Cs3Li2Br5 in Imm2 was studied in AM05, where its unit cell volume equals 692.9 Å³ and its number of formula units Z equals 2.
Within r2SCAN, CsCl-type LaHg in Pm-3m is found to have a unit cell volume of 59.30 Å³ and a number of atoms in the cell of 2.
Zr2GeC MAX phase in P63/mmc was studied in BEEF-vdW, where its volume of the unit cell equals 133.4 Å³ and its number of formula units Z equals 2.
Within r2SCAN+rVV10, cubic Ac2AgIn in Fm-3m is found to have a cell volume (16 atoms) of 521.9 Å³.
monoclinic Mo3Ni2 in C2/m was studied in SevenNet-l3i5 (machine-learned potential), where its cell volume (Z = 2) equals 139.7 Å³.
Within r2SCAN, cubic lithium tetrahydroberyllate (Li2BeH4) in F-43m is found to have a cell volume V (Z = 8) of 565.6 Å³ and a volume per atom of 10.10 Å³.
cubic Al4AsP3 in P-43m was studied in PBEsol, where its volume of the conventional unit cell equals 168.1 Å³, its number of formula units Z equals 1 and its volume per atom equals 21.01 Å³.
Within MACE-MPA-0 (machine-learned potential), Na2CaSnBr6 in R3 is found to have a unit cell volume (hexagonal axes) of 991.5 Å³ and a number of formula units Z of 3.